{"formula": "AlNi₅", "sg": "Cmmm", "xc": "PBEsol+SOC", "magnetic moment per formula unit [μB]": 1.24}